First-principles data

Calculations on a sulvanite-type Cu₃VSe₄ (100)/tetragonal BaTiO₃ (100) junction with r2SCAN+rVV10 yield a shortest film–substrate distance of 1.82 Å and an interface dipole of 1.29 eV.

With HSE06+D3, we obtain for Se2 W1 (space group P6₃/mmc) a computed direct band gap of 2.12 eV, a computed E_gap with SO coupling of 1.13 eV, a density of 10.00 g/cm^3 and a formation energy with respect to competing phases of -637 meV/atom. Measurements on it find a smallest direct gap of 1.73 eV (2H), a band gap of 1.2 eV (2H, bulk, indirect) and a density of 9 g/cm³ (hexagonal).

With r2SCAN+U, we obtain for As1 K1 Ni1 O4 (space group R-3) (at 600 K) a phonon thermal conductivity of 2.4 W/(m·K), a lattice thermal conductivity κ_pure of isotopically pure material of 2.4 W/(m·K), a lattice thermal conductivity at a grain size of 100 nm of 1.9 W/(m·K), a lattice heat diffusivity of 0.94 mm²/s, an isochoric heat capacity per unit volume of 2.59 MJ/(m³ K) and a heat-capacity-weighted anharmonic phonon linewidth as a percentage of frequency of 4.4.

With r2SCAN+rVV10 with HSE06 band edges, we obtain for the orthorhombic Sr₃GeO (010)/triclinic HfZrO₄ (001) [baddeleyite (001)] heterojunction a hole barrier from Sr₃GeO into HfZrO₄ of 5.09 eV and an electron barrier from HfZrO₄ into Sr₃GeO of 0.38 eV.

Calculations on Ba2GaTe4 (space group P21/m) with r2SCAN+rVV10 yield an electronic density of states N(E_F) with SO coupling of 0.07 per eV per atom.

Calculations on an Yᵢ center in tetragonal YOF (space group P4/nmm) with r2SCAN with HSE06 band edges yield a ZPL (h⁺ capture at q = +2) of 3.68 eV, a Franck–Condon relaxation energy on hole trapping by the +2 charge state of 0.94 eV, a mean energy of the phonons coupled to hole capture by a centre of charge +2 of 60 meV, a lower bound on the Huang–Rhys factor S for hole capture in charge state +2 of 15.7, a classical NMP hole-capture barrier (initial charge state +2) of 1.98 eV and an emission maximum assuming radiative hole capture by a center of charge +2 of 2.74 eV.

With HSE06, we obtain for K2 O21 V8 (space group C2/m) a computed direct band gap of 2.68 eV and a computed E_gap with SO coupling of 2.38 eV.

Calculations on Cs2 Li1 Mn1 O4 (space group Cmc2₁) with r2SCAN+U yield a net magnetic moment μ of 0.00 μB/atom.

Calculations on Ag2 Ni1 O2 (space group C2/m) with r²SCAN yield an EFG tensor eigenvalue V_zz for Ag of 5.32 ×10²¹ V/m², an EFG asymmetry (Ag) of 0.70, an EFG tensor eigenvalue V_zz for Ni of 4.46 ×10²¹ V/m², an EFG asymmetry (Ni) of 0.30, a Ni NQCC (absolute value) of 17.5 MHz and a highest zero-field quadrupole resonance frequency of the Ni nuclei of 8.86 MHz.

With r²SCAN, we obtain for Cs4CaZn3F12 (space group R-3m) an energy above the hull (EAH) of 0.0 meV/atom, a cohesive energy E_c of 4.03 eV per atom and a density of 4.84 g/cm^3.

Calculations on P-4m2 CdZnTe2(100) [zincblende (110)] on I-42m Zr3GeO8(101) with r2SCAN+rVV10 yield a work of separation W_sep of 0.859 J m-2, a shortest film–substrate distance of 1.95 Å and an interface dipole of 1.18 eV.

Calculations on Ag3 Ca3 Zn8 (space group Immm) with r²SCAN yield a resistivity–mean free path product along the worst axis of 18.5 ×10⁻¹⁶ Ω m².